HfCuAl [Imma] was studied in r2SCAN meta-GGA, where its σ_abs/V for a small spherical nanoparticle in water at λ = 400–700 nm equals 21 μm²/μm³ and its σ_abs/V for a small spherical nanoparticle in water at λ = 700–1350 nm equals 5.0 μm²/μm³.